With r²SCAN, we obtain for Y12Ni6Zn (space group Im-3) a Vzz at the Zn nucleus of 0.00 ×10²¹ V/m².

Calculations on C₁₅H₁₁Br₂N₃Zn (space group C2/c, No. 15) with r²SCAN+rVV10 yield a Vzz at the Zn nucleus of 3.27 ×10²¹ V/m², a Zn quadrupolar asymmetry parameter ηQ of 0.26, a modulus of the zinc nuclear quadrupole coupling e²Qq/h of 9.66 MHz, a highest Zn NQR frequency of 2.86 MHz, a Vzz at the Br nucleus of 21.6 ×10²¹ V/m² and a Br quadrupolar asymmetry parameter ηQ of 0.17.

With r²SCAN, we obtain for K₂TbIO₆ (space group Fm-3m, No. 225) a Vzz at the K nucleus of 0.00 ×10²¹ V/m², a Vzz at the Tb nucleus of 0.00 ×10²¹ V/m², a Vzz at the I nucleus of 0.00 ×10²¹ V/m², a Vzz at the O nucleus of 14.4 ×10²¹ V/m², an O quadrupolar asymmetry parameter ηQ of 0.00 and a modulus of the oxygen nuclear quadrupole coupling e²Qq/h of 8.91 MHz.

With r²SCAN, we obtain for CaMg₂Au₆ (space group Immm, No. 71) a Vzz at the Ca nucleus of -1.37 ×10²¹ V/m², a Ca quadrupolar asymmetry parameter ηQ of 0.39, a modulus of the calcium nuclear quadrupole coupling e²Qq/h of 1.35 MHz, a highest Ca NQR frequency of 0.285 MHz, a Vzz at the Mg nucleus of 0.58 ×10²¹ V/m² and a Mg quadrupolar asymmetry parameter ηQ of 0.51.

Calculations on Sr2LuRuO6 (space group P21/c) with r²SCAN yield a Vzz at the Sr nucleus of -4.11 ×10²¹ V/m², a Sr quadrupolar asymmetry parameter ηQ of 0.58, a modulus of the strontium nuclear quadrupole coupling e²Qq/h of 30.3 MHz, a highest Sr NQR frequency of 4.91 MHz, a Vzz at the Lu nucleus of 1.69 ×10²¹ V/m² and a Lu quadrupolar asymmetry parameter ηQ of 0.66.

With r²SCAN, we obtain for BaCa₂Cu (space group Cmcm, No. 63) a Vzz at the Ba nucleus of -5.44 ×10²¹ V/m², a Ba quadrupolar asymmetry parameter ηQ of 0.91, a modulus of the barium nuclear quadrupole coupling e²Qq/h of 31.0 MHz, a highest Ba NQR frequency of 17.5 MHz, a Vzz at the Ca nucleus of 0.97 ×10²¹ V/m² and a Ca quadrupolar asymmetry parameter ηQ of 0.51.

With r²SCAN, we obtain for Zr₆C₂NSe₃ (space group C2/m, No. 12) a Vzz at the C nucleus of 0.21 ×10²¹ V/m², a C quadrupolar asymmetry parameter ηQ of 0.03, a Vzz at the N nucleus of 0.14 ×10²¹ V/m², a N quadrupolar asymmetry parameter ηQ of 0.37, a modulus of the nitrogen nuclear quadrupole coupling e²Qq/h of 0.069 MHz and a highest N NQR frequency of 0.058 MHz.

Calculations on Tl₂ZnFeF₆ (space group Immm, No. 71) with r²SCAN+U yield a Vzz at the Fe nucleus of 20.3 ×10²¹ V/m² and a Fe quadrupolar asymmetry parameter ηQ of 0.12.